Pt2Sn3 (P21/m) / BEEF-vdW / unit-cell volume (Z = 2) 240.7 Å³ / volume per atom 24.07 Å³
Ge2La3Pd4 (C2/m) / r²SCAN / cell volume 412.7 Å³ / number of atoms in the cell 18 / volume per atom 22.93 Å³
Nb / LDA / cell volume V (2 atoms) 34.30 Å³ / volume per atom 17.15 Å³
Mo2S3 (P21/m) / LAK / unit cell volume (Z = 2) 176.8 Å³
AgPd4SnZn2 (P4/mmm) / HSE06 / unit cell volume (8 atoms) 125.2 Å³
CNNbV (P4/nmm) / r²SCAN / cell volume V 80.18 Å³ / number of formula units Z 2 / volume per atom 10.02 Å³
Ga2InP3 (P3m1) / PBE / cell volume V (Z = 1) 137.5 Å³
GeS4Se6Sn4 (Cm) / r2SCAN+D3(BJ) / unit cell volume 733.0 Å³ / number of atoms in the cell 30 / volume per atom 24.43 Å³
Bi2RuAlO6 (Pmm2) / PBE / conventional cell volume 123.3 Å³ / number of atoms in the cell 10
C2Ge2Si3Ta (P3m1) / PET-MAD-S 1.6 (machine-learned potential) / unit cell volume 113.3 Å³ / number of atoms in the cell 8
GaGeLaPd2 (P4/nmm) / r²SCAN / unit-cell volume 194.9 Å³ / number of formula units Z 2
KNaCuAs (Ama2) / HSE06 / cell volume V 401.7 Å³ / number of formula units Z 4 / volume per atom 25.11 Å³
GaMnSm (P4/nmm) / SevenNet-l3i5 (machine-learned potential) / cell volume 126.6 Å³ / number of atoms in the cell 6 / volume per atom 21.10 Å³
Hf2PPd8 (Immm) / r²SCAN / conventional cell volume 348.5 Å³ / number of atoms in the cell 22 / volume per atom 15.84 Å³
NiO4S (Cmcm) / vdW-DF3-opt2 / cell volume (Z = 4) 253.9 Å³
Au3Pt2 (R-3m) / PET-MAD-S 1.6 (machine-learned potential) / conventional cell volume (hexagonal axes, Z = 3) 248.8 Å³
Au3NbTa (Cmcm) / PET-OMAD-S (machine-learned potential) / unit cell volume (Z = 4) 338.9 Å³
Hf3Se4Te2 (P-3m1) / BEEF-vdW / volume of the unit cell (Z = 1) 262.0 Å³
P2PbSi (I-42d) / HSE06+D3 / cell volume V (16 atoms) 338.4 Å³
La2PdNiPb2 (P-6m2) / TM / volume of the unit cell (6 atoms) 144.7 Å³
Al4O12Ti2Zr (R-3) / SevenNet-l3i5 (machine-learned potential) / unit cell volume (hexagonal axes) 572.3 Å³ / number of atoms in the cell 57
NaOsF6 (R-3) / r2SCANh / cell volume V (hexagonal axes) 313.2 Å³ / number of formula units Z 3 / volume per atom 13.05 Å³
C2Cr2MnReSc4Si4 (P1) / SevenNet-l3i5 (machine-learned potential) / unit cell volume (Z = 1) 205.2 Å³
MoCr2InB4 (Pmmm) / N12 / cell volume 79.91 Å³ / number of formula units Z 1